Crystal, Symmetry, Method, Result
SrNiPdAlSi, Pma2, r²SCAN, unit cell volume 361.1 Å³; number of formula units Z 4
Cs3TlFe2Cl8, C2, r2SCAN+U+rVV10, unit cell volume 906.6 Å³; number of atoms in the cell 28
ZrTi2B6, R-3m, r²SCAN, volume of the conventional unit cell (hexagonal axes) 247.5 Å³; number of atoms in the cell 27
InAl2NP2, Imm2, r2SCAN-L, cell volume 218.6 Å³; number of formula units Z 2
Cu2SnO4, I41/amd, r2SCAN+U, volume of the conventional unit cell 330.1 Å³; number of formula units Z 4; volume per atom 11.79 Å³
Sn4N2TeSe, P-6m2, PET-MAD-S 1.6 (machine-learned potential), unit cell volume 166.2 Å³; number of formula units Z 1; volume per atom 20.77 Å³
In2GaP3, I-4m2, DFT-LDA, unit-cell volume (Z = 2) 276.0 Å³
alpha-bismuth oxide, P2_1/c, r2SCAN+rVV10, cell volume V (Z = 4) 325.2 Å³